Simulation summary

[r2SCAN+rVV10 and r2SCAN] TeSe3O in #1: hole polaron coupling constant (Froehlich alpha) = 1.99, E_b (hole polaron) = 44 meV, averaged LO-phonon energy E_LO = 22 meV
[r2SCAN+rVV10 and r2SCAN] BS2 in #14: hole polaron coupling constant (Froehlich alpha) = 0.327, E_b (hole polaron) = 30 meV, averaged LO-phonon energy E_LO = 94 meV
[r2SCAN meta-GGA] Zr2O9As2 in #12: hole polaron coupling constant (Froehlich alpha) = 6.17, averaged LO-phonon energy E_LO = 74 meV
[r2SCAN+rVV10 and r2SCAN] Sr6TeSe3S2 in C2/m: hole polaron coupling constant (Froehlich alpha) = 2.10, E_b (hole polaron) = 59 meV, effective mass of the hole polaron = 0.87 m_0, averaged LO-phonon energy E_LO = 27 meV
[r2SCAN+rVV10 and r2SCAN] silver indium aluminum telluride AgInAl4Te8 in #5: hole polaron coupling constant (Froehlich alpha) = 0.560, E_b (hole polaron) = 15 meV, averaged LO-phonon energy E_LO = 26 meV
[r2SCAN+rVV10 and r2SCAN] Ba2SiTe2Se2 in #11: hole polaron coupling constant (Froehlich alpha) = 2.02, E_b (hole polaron) = 35 meV, effective mass of the hole polaron = 0.95 m_0, averaged LO-phonon energy E_LO = 17 meV